Au<sub>6</sub>Ni<sub>5</sub> intermetallic (Immm) by MACE-MPA-0 (machine-learned potential) => unit cell volume 335.6 Å³, number of formula units Z 2
PrFeSi<sub>3</sub> (praseodymium iron silicide) (I4mm) by r2SCAN => unit cell volume (10 atoms) 166.4 Å³, volume per atom 16.64 Å³
trisodium phosphate (I-42m) by HSE06 => unit cell volume 218.0 Å³, number of atoms in the cell 16
fluorite-type nickel disilicide by RPBE => unit cell volume 165.5 Å³, number of atoms in the cell 12
B<sub>5</sub>N<sub>3</sub>PAs (Imm2) by HSE06 => unit cell volume 164.5 Å³, number of formula units Z 2, volume per atom 8.224 Å³
LaInAlSn intermetallic (Pmmm) by LDA => unit cell volume (4 atoms) 96.39 Å³, volume per atom 24.10 Å³
ScB<sub>4</sub> (scandium boride) (P4/mbm) by r2SCAN => unit cell volume (Z = 4) 187.6 Å³
MgHg<sub>4</sub>STe<sub>4</sub> (I-4m2) by HSE06 => unit cell volume 660.3 Å³, number of formula units Z 2, volume per atom 33.01 Å³
L11 PtCu (R-3m) by LDA => unit cell volume (hexagonal axes) 78.22 Å³, number of formula units Z 3, volume per atom 13.04 Å³
perovskite-type rubidium niobate (Amm2) by AM05 => unit cell volume (Z = 2) 135.2 Å³
Pd<sub>5</sub>AgP (palladium silver phosphide) (P4/mmm) by LDA => unit cell volume 101.9 Å³, number of atoms in the cell 7
Bi2RhS4Cl (C2/m) by r²SCAN+rVV10 => unit cell volume 354.2 Å³, number of formula units Z 2